Simulation summary

formula, space group, theory, result
Cu8Fe4Sc4Sn2O21, P1, r2SCAN+U, conventional cell volume (39 atoms) 471.5 Å³; volume per atom 12.09 Å³
LaCl, P63/mmc, r2SCAN+rVV10, conventional cell volume 104.2 Å³; number of formula units Z 2
O3-NaCoO2, R-3m, r2SCAN, "conventional cell volume (hexagonal axes, Z = 3) 111.4 Å³; volume per atom 9.280 Å³"
3C-SiC, F-43m, PBEsol+D3(BJ), conventional cell volume 81.88 Å³; number of atoms in the cell 8
La3Si3Sb, C2/m, r2SCAN, conventional cell volume (112 atoms) 3148 Å³; volume per atom 28.11 Å³
WMoSi4, Cmme, optB88-vdW, conventional cell volume 331.8 Å³; number of formula units Z 4; volume per atom 13.83 Å³
Lu7CmMo12O48, P1, r2SCAN, conventional cell volume 1372 Å³; number of atoms in the cell 68
Mo3SSe2Te3, P3m1, r2SCAN+rVV10, conventional cell volume 203.8 Å³; number of atoms in the cell 9
AlSiGe2C3N, Pm, HSE06, conventional cell volume (8 atoms) 89.39 Å³
Cu3TaS3Te, R3m, PBEsol, "conventional cell volume (hexagonal axes, 24 atoms) 511.5 Å³"
K2Ag2SeTe, P4mm, PBEsol, conventional cell volume (6 atoms) 162.2 Å³
Ba2MgPt2, Ibam, r2SCAN, conventional cell volume 599.8 Å³; number of atoms in the cell 20; volume per atom 29.99 Å³
NaRhSe2, R3m, revTPSS, conventional cell volume (hexagonal axes) 248.0 Å³; number of atoms in the cell 12
Ti2MoSi6, C222, r2SCAN, conventional cell volume 246.7 Å³; number of atoms in the cell 18
In3Al2P2As3, Cm, PBEsol, conventional cell volume 496.4 Å³; number of formula units Z 2
Ni12Ga7GeAs4, P1, r2SCAN, conventional cell volume 319.4 Å³; number of atoms in the cell 24; volume per atom 13.31 Å³
NiRhAl2, P4/mmm, PBEsol, conventional cell volume (4 atoms) 50.25 Å³
NbO2F, Cm, r2SCAN, conventional cell volume 394.1 Å³; number of atoms in the cell 24
AuPt, Pmmn, MACE-MPA-0 (machine-learned potential), conventional cell volume (Z = 2) 67.23 Å³
ThTe3, P21/m, SevenNet-l3i5+D3(BJ) (machine-learned potential), conventional cell volume 263.8 Å³; number of formula units Z 2; volume per atom 32.98 Å³
NiCo2CuSn4, C2/m, HISS, conventional cell volume (16 atoms) 268.9 Å³; volume per atom 16.80 Å³
PtPd2Ni6, C2/m, PET-OMat-S (machine-learned potential), conventional cell volume 224.3 Å³; number of atoms in the cell 18
CeCo3B2, P6/mmm, PBE0, conventional cell volume (6 atoms) 69.54 Å³; volume per atom 11.59 Å³
AgRu2, P63/mmc, MACE-MPA-0 (machine-learned potential), conventional cell volume (6 atoms) 90.03 Å³
Na3Ag3MnCl8, R-3m, r2SCAN+U, "conventional cell volume (hexagonal axes, 45 atoms) 1032 Å³"
KBiSTe, R3m, PET-OMAD-S (machine-learned potential), "conventional cell volume (hexagonal axes, 12 atoms) 373.3 Å³"
Ti2SnS6, P-3m1, r2SCAN+rVV10, conventional cell volume 185.8 Å³; number of formula units Z 1
ScRhNiCu, F-43m, mBEEF, conventional cell volume (Z = 4) 221.5 Å³; volume per atom 13.84 Å³
Y2InGa2, P4/mbm, r2SCAN, conventional cell volume 228.8 Å³; number of formula units Z 2
Si3GeC2O2S2, P1, MACE-MPA-0 (machine-learned potential), conventional cell volume 166.3 Å³; number of formula units Z 1
Sm2Al3Ge4, Cmce, r2SCAN, conventional cell volume (Z = 4) 709.6 Å³
Mn5Pt3Ni2, P4/mmm, PET-OMat-S (machine-learned potential), conventional cell volume (Z = 1) 139.0 Å³